DFT-r2SCAN run on rhombohedral AlY₄Se₂ in R3̄m (remark: the magnetic order is undecided) finished: magnetic moment per formula unit = 0.00 μB
DFT-PBEsol run on tetragonal Nb₄SrO₆ in P4/mmm finished: total spin moment per formula unit = 0.00 μB
r²SCAN+rVV10 run on monoclinic PtLiRbTe₂ in P2₁/m finished: magnetic moment = 0.00 μB per formula unit
r²SCAN+D3(BJ) run on trigonal VMgCaI₆ in P312 (remark: another spin order may be lower) finished: total magnetic moment = 3.00 μB/formula unit
DFT-r2SCAN run on monoclinic AgNi₂NaF₇ in C2/c (remark: another spin order may be lower) finished: M_tot per f.u. = 1.00 μ_B
DFT-PBEsol run on trigonal NiPtFe in P3m1 (remark: another spin order may be lower) finished: total spin moment per formula unit = 3.73 μB
DFT-r2SCAN run on chalcopyrite-type zinc silicon diphosphide finished: net moment per formula unit = 0.00 μB
DFT-r2SCAN run on monoclinic MoCsP₂S₇ in C2 finished: magnetic moment = 0.00 μB per formula unit